Calculated properties

LaCu$_{2}$Ni$_{3}$ (P6/mmm)
functional: PET-OMat-S (machine-learned potential)
volume of the unit cell: 88.48 Å³
number of atoms in the cell: 6

CdSnAs$_{2}$ (R-3m)
functional: PBE+D3(BJ)
volume of the unit cell (hexagonal axes): 274.1 Å³
number of formula units Z: 3

w-BN (P63mc)
functional: vdW-DF-cx
volume of the unit cell: 23.83 Å³
number of atoms in the cell: 4

MgSiO$_{3}$ (R3c)
functional: PBEsol
volume of the unit cell (hexagonal axes, 30 atoms): 252.6 Å³

Ru$_{2}$CuAl$_{5}$ (Pmm2)
functional: PBE
volume of the unit cell: 113.1 Å³
number of formula units Z: 1

Lu$_{2}$V$_{3}$O$_{8}$ (C2/m)
functional: PBEsol
volume of the unit cell (26 atoms): 296.2 Å³
volume per atom: 11.39 Å³

Fe2Pd3Ni3 (Pmmm)
functional: LDA
volume of the unit cell (Z = 1): 95.82 Å³

BaIrAl$_{4}$Si$_{2}$ (P4/mmm)
functional: r2SCAN
volume of the unit cell (Z = 1): 153.4 Å³
volume per atom: 19.17 Å³

Ga$_{2}$Al$_{2}$SbAs$_{3}$ (R3m)
functional: PBE
volume of the unit cell (hexagonal axes): 602.5 Å³
number of formula units Z: 3

B$_{4}$NPAs$_{2}$ (P-4m2)
functional: r2SCAN
volume of the unit cell (Z = 1): 88.92 Å³

GePbC2 (P3m1)
functional: r2SCAN
volume of the unit cell: 246.6 Å³
number of atoms in the cell: 16

NiAgCu$_{2}$ (P4/mmm)
functional: SevenNet-0 (machine-learned potential)
volume of the unit cell: 52.47 Å³
number of atoms in the cell: 4

RaBi$_{2}$O$_{6}$ (P-31m)
functional: LAK
volume of the unit cell (Z = 1): 166.8 Å³
volume per atom: 18.54 Å³

Zn$_{3}$CoFe$_{8}$O$_{16}$ (P-4m2)
functional: r2SCAN
volume of the unit cell: 297.9 Å³
number of atoms in the cell: 28

BaZn$_{2}$Al (R-3m)
functional: PBEsol
volume of the unit cell (hexagonal axes): 290.7 Å³
number of atoms in the cell: 12

Na$_{2}$Sm$_{3}$Hg$_{2}$Tl$_{2}$ (I4/mmm)
functional: r2SCAN
volume of the unit cell: 500.2 Å³
number of formula units Z: 2
volume per atom: 27.79 Å³